* GdAcO3 [Pnma]: r2SCAN meta-GGA unit cell volume 330.8 Å³, number of formula units Z 4
* Cs6RbSiAs7S15 [P-1]: r²SCAN+rVV10 unit cell volume (Z = 2) 1870 Å³
* Si2CGe [P-4m2]: revPBE unit cell volume (4 atoms) 61.66 Å³
* SrCaZnIn7 [P4mm]: r2SCAN meta-GGA volume of the unit cell (10 atoms) 269.5 Å³, volume per atom 26.95 Å³
* C20H24N4O10 [P-1]: rVV10 (remark: doubtful: the cell isn't fully relaxed) unit cell volume 1055 Å³, number of atoms in the cell 116
* GaN [P63/mmc]: rev-vdW-DF2 volume of the conventional unit cell 46.80 Å³, number of formula units Z 2
* K4Zr5O12 [P-3m1]: r2SCAN meta-GGA unit cell volume 307.9 Å³, number of formula units Z 1
* SrCaMg8Ge6 [I4/mmm]: r2SCAN meta-GGA unit cell volume (32 atoms) 712.2 Å³